Crystal; Symmetry; Method; net magnetization [μB/atom]
Na5EuNbP4; Cc; r2SCAN; 0.64